Simulation summary

Formula; Symmetry; Case; Functional; Remark; Result
GdCr4Al8; I4/mmm; -; r²SCAN; -; "avg. Bader charge (Gd) 1.43 e; avg. Bader charge (Cr) -0.49 e; avg. Bader charge (Al) 0.06 e"
Sr2AlS3; P2/c; -; r²SCAN; -; "D_calc 3.08 g/cm³; energy relative to the most stable decomposition products 122 meV per atom; cohesive energy (E_coh) 4.58 eV per atom"
CsCa(NO2)3; R3, no. 146; -; r²SCAN; -; E_form -1.10 eV per atom
TaWRu4Ag2; C2/m, no. 12; -; r²SCAN; -; E_form 0.25 eV per atom
Cs3Sc3ZrS8; R-3m, no. 166; -; r²SCAN+rVV10; -; "Vzz at the Cs nucleus -18.1 ×10²¹ V/m²; η of the EFG at Cs 0.49; Cs NQCC (absolute value) 1.50 MHz; Cs NQR frequency ν_NQR (highest line) 0.314 MHz; Vzz at the Sc nucleus -0.65 ×10²¹ V/m²; η of the EFG at Sc 0.44"
C2H6Te2; C2/c, no. 15; -; r²SCAN+rVV10 shifted to the HSE06 gap; -; "long-wavelength index of refraction 2.31; clamped-ion dielectric permittivity ε(∞) 5.33; real refractive index (589 nm) 3.01; zero-frequency electronic birefringence Δn(0) 0.746; birefringence at 589 nm 2.094; photon energy at which the direct absorption coefficient reaches 1 μm⁻¹ 2.11 eV"
ZnBeSe2; Pmn21, no. 31; -; r²SCAN; -; "Be NQCC (absolute value) 0.067 MHz; Be NQR frequency ν_NQR (highest line) 0.035 MHz"
In3AsS3 (0001) surface; R3m, no. 160; -; r²SCAN+rVV10; -; surface energy σ 0.33 J/m²
MgIr3Si7; R-3c, no. 167; -; r²SCAN; -; "ratio of absorption cross-section to particle volume for a small sphere suspended in water at wavelengths of 400 to 700 nm 7.1 μm²/μm³; ratio of absorption cross-section to particle volume for a small sphere suspended in water at wavelengths of 700 to 1350 nm 3.8 μm²/μm³"
Ti3Ta2Nb3; Immm, no. 71; -; r²SCAN; -; E_form 0.08 eV per atom
hexagonal YGa2 (10-11)/perovskite YScO3 (001) interface; -; -; r²SCAN+rVV10; -; "minimum atom–atom distance between film and substrate 1.96 Å; interfacial dipole 1.51 eV"
Eu2(C4O4)2(C2O4)·4H2O; P21/c, no. 14; -; r²SCAN+rVV10; -; "energy above hull (E_hull) 170 meV per atom; cohesive energy (E_coh) 5.28 eV per atom; D_calc 2.85 g/cm³"
Mn2ZnAl; P4/mmm, no. 123; -; r²SCAN; -; "closest Mn–Al contact distance 2.68 Å; closest Mn–Zn contact distance 2.68 Å"
Sr2LaScO5; C2; -; r²SCAN; -; E_form -3.41 eV per atom
AgNi2IO6; R3; -1% biaxial strain in the (0001) plane; HSE; not the ground state; ε⊥ (normal to the (0001) plane) 0.861 %
TiTa2Nb6; C2/m, no. 12; -; r²SCAN; -; "CIE 1976 lightness 76; CIELAB a* 4; CIELAB b* -2; C* 4"